Calculated properties

GaAlTe2 [P-6m2] by r2SCAN+rVV10 => average Bader volume of Ga 20.0 Å3, average Bader volume of Al 11.7 Å3, average Bader volume of Te 44.2 Å3
Hf3V2Ga3 [P6_3/mcm] by r2SCAN meta-GGA => average Bader volume of Hf 16.8 Å3, average Bader volume of V 12.7 Å3, average Bader volume of Ga 20.8 Å3
LiAsF6 [R-3] by r2SCAN meta-GGA => average Bader volume of Li 3.0 Å3, average Bader volume of As 5.0 Å3, average Bader volume of F 14.0 Å3
Sc2Rh3Si [R-3m] by r2SCAN meta-GGA => average Bader volume of Sc 10.9 Å3, average Bader volume of Rh 19.9 Å3, average Bader volume of Si 12.8 Å3
Mg5ZrZn6 [Cmmm] by r2SCAN meta-GGA => average Bader volume of Mg 6.4 Å3, average Bader volume of Zr 17.1 Å3, average Bader volume of Zn 26.8 Å3
PbNiUO6 [P312] by r2SCAN+U => average Bader volume of Pb 14.1 Å3, average Bader volume of Ni 8.8 Å3, average Bader volume of U 13.9 Å3, average Bader volume of O 13.1 Å3
MgAgZn4 [F-43m] by r2SCAN meta-GGA => average Bader volume of Mg 6.3 Å3, average Bader volume of Ag 21.2 Å3, average Bader volume of Zn 16.2 Å3
Ca2NiAgN [P4/mmm] by r2SCAN meta-GGA => average Bader volume of Ca 13.5 Å3, average Bader volume of Ni 18.4 Å3, average Bader volume of Ag 31.3 Å3, average Bader volume of N 14.1 Å3
Sr5Pd6P6 [Pmma] by r2SCAN meta-GGA => average Bader volume of Sr 17.9 Å3, average Bader volume of Pd 21.5 Å3, average Bader volume of P 21.9 Å3
RbBaPTe4 [P2_1/m] by r2SCAN+rVV10 => average Bader volume of Rb 30.2 Å3, average Bader volume of Ba 29.1 Å3, average Bader volume of P 19.6 Å3, average Bader volume of Te 47.4 Å3
Sm3(BO3)S3 [P-1] by r2SCAN meta-GGA => average Bader volume of Sm 16.5 Å3, average Bader volume of B 1.5 Å3, average Bader volume of O 13.9 Å3, average Bader volume of S 27.1 Å3
C17H11FN4O3S2 [P-1] by r2SCAN+rVV10 => average Bader volume of C 9.5 Å3, average Bader volume of H 6.1 Å3, average Bader volume of O 17.5 Å3, average Bader volume of N 11.4 Å3, average Bader volume of S 25.2 Å3, average Bader volume of F 16.2 Å3